gallium sesquitelluride (space group I4<sub>1</sub>md, tetragonal) by HSE06 with spin–orbit coupling → undoped electrical conductivity over relaxation time along the a axis at 900 K 0.0013 ×10¹⁸ per Ω m s, intrinsic c-axis conductivity per unit relaxation time (σ<sub>c</sub>/τ) at T = 900 K 0.00079 ×10¹⁸ per Ω m s